Simulation summary

r2SCAN+rVV10 gives 3R-Lu₂CCl₂ a static relative permittivity of 21.0. GGA-PBEsol gives tetragonal ordered In₀.₅Ga₀.₂₅Al₀.₂₅N [I4̄] a theoretical largest eigenvalue gap in the neighborhood of the Fermi level of 0.932 eV and a theoretical HOMO-LUMO energy gap ΔEHL of 0.932 eV. GGA-PBE predicts that rhombohedral ordered Hg₀.₅Zn₀.₅S [R3m] has a Hill shear modulus of 21.60 GPa, a VRH-averaged elastic modulus E of 57.68 GPa, a stiffness matrix element C11 of 87.45 GPa, a stiffness matrix element C12 of 40.28 GPa and a stiffness matrix element C13 of 40.31 GPa. r²SCAN predicts that matlockite-type BaClF [P4/nmm] has a static relative permittivity of 8.3.